DFT results

At the HISS level, Cd3Hg5S6Se2 (P3m1) shows a calculated band gap of 0.78 eV.
According to r2SCAN+rVV10, BaRuP (P4/nmm) has a calculated band gap of 0.00 eV.
According to hybrid DFT (HSE06), HfTi2GeO8 (Cmmm) has a calculated band gap of 3.45 eV.
At the DFT (r2SCAN) level, YHgSTe (R-3m) shows a calculated band gap of 0.00 eV.
At the DFT (PBEsol) level, InGaPAs (Pmm2) (+0.8% biaxial strain in the (001) plane) shows a calculated band gap of 0.26 eV.
According to GW (G0W0 from HSE06), Mg2ZnS3 (Cmc2_1) has a calculated band gap of 5.19 eV.
At the MS2 level, Mg2Sn5S5Se2 (R3m) shows a calculated band gap of 0.00 eV.
According to DFT (r2SCAN), Li2Ni2H3 (Cmmm) has a calculated band gap of 0.00 eV.
At the hybrid DFT (HSE06) level, Tl3Np2TiS6 (C2/m) shows a calculated band gap of 1.21 eV.
At the hybrid DFT (HSE06) level, PbGeTeSe (R3m) shows a calculated band gap of 0.96 eV.
According to hybrid DFT (HSE06), K2BC3F (Pmm2) has a calculated band gap of 1.06 eV.
At the DD-PBE0 level, AgIn5S4Se4 (P-42m) shows a calculated band gap of 1.32 eV.